## Ca2MgTe3 (P2/m)
ensemble Monte Carlo (on r²SCAN's valleys corrected by HSE06) results
longitudinal electron mobility (∥ E, Monte Carlo): 98 cm²/Vs
average energy per electron in an electric field of 100 kV/cm: 0.091 eV
mean electron velocity over the first 50 nm of travel (E = 100 kV/cm): 0.74 10⁷ cm/s
electron v_d (100 kV/cm): 0.79 10⁷ cm/s